DFT results

r2SCAN+rVV10 predicts that Rh (111)/baddeleyite-structured HfO<sub>2</sub> (001) has a spacing of 1.84 Å.
DFT-r2SCAN gives CoFe<sub>5</sub> (P-3m1) a mean Bader charge (Fe) of 0.05 e and a mean Bader charge (Co) of -0.27 e.
DFT-r2SCAN predicts that Co<sub>2</sub>C (Pnnm) (-0.75% uniaxial deformation along [100]) has a longest distance from Co to its first shell of neighbours of 1.889 Å and a mean transverse strain of 0.263 %.
r2SCAN+rVV10 predicts that HfBiTe (R-3m) has a mean Bader basin volume (Bi) of 36.6 Å³, a mean Bader basin volume (Hf) of 16.3 Å³ and a mean Bader basin volume (Te) of 36.2 Å³.
PET-OMat-S (machine-learned potential) predicts that Al<sub>8</sub>NiCu<sub>3</sub> (Pm-3m) has a lowest optical phonon at the zone centre (negative if imaginary) of 146.8 cm⁻¹.
r2SCAN+rVV10 predicts that C<sub>5</sub>H<sub>9</sub>Cl<sub>5</sub>MoNO<sub>2</sub> (P2<sub>1</sub>) has a shear modulus of 7.1 GPa, a Young's modulus of 18.1 GPa, a Poisson ratio of 0.28, a density of 2.17 g/cm³, a hydrostatic bulk modulus of 13.2 GPa and a universal anisotropy index of 0.64.
DFT-r2SCAN predicts that ScZr2In3 (Cmmm) has a formation energy of -0.46 eV/atom.
DFT-r2SCAN predicts that K<sub>2</sub>RbCsOI<sub>2</sub> (I4mm) has a computed band gap of 1.77 eV.
r2SCAN+rVV10 gives VRb<sub>4</sub>Se<sub>4</sub> (P4<sub>2</sub>/nmc) a hole mass (in the ab plane) of 9.2 m_e and a hole mass (along c) of 13 m_e.
r2SCAN+rVV10 with HSE06 band edges predicts that tungsten-site niobium (NbW) in ordered WSe<sub>0.5</sub>S<sub>1.5</sub> (Pm) (Wyckoff site 1a, (x, y, z) = (0, 0, 0), atomic chemical potentials minimizing the defect formation energy) has a formation energy with Fermi level in mid gap of -0.35 eV.
DFT-r2SCAN predicts that Sr2La4Mg2RuO12 (I4/mmm) has a computed whole band gap of the insulating spin of 0.27 eV.
r2SCAN+rVV10 gives tetragonal Na<sub>2</sub>HgO<sub>2</sub> (001) covered by cubic LiZn (100) (remark: this method failed a lab check: work of separation) a work of separation of 0.59 J/m².